ZnO (I4/m) by r2SCAN+SOC → magnitude of the valence-band spin splitting 0.00 meV, valence-band spin-splitting constant 0.00 eV Å, conduction-band spin splitting 0.00 meV, CB spin-splitting coefficient α 0.00 eV Å
RuPt5 (C2/m) by r2SCAN → 4d orbital population per Ru atom (occupied states) 7.1, barycentre of the filled part of the Ru 4d band referenced to the Fermi energy -2.96 eV, 5d orbital population per Pt atom (occupied states) 8.9, barycentre of the filled part of the Pt 5d band referenced to the Fermi energy -3.62 eV